Simulation summary

Compound & Symmetry & Method & Energy separation to the next valence band of the same spin [eV] \\
\hline
MgPtCm$_2$O$_6$ & P2$_1$/c & r²SCAN & 0.00 \\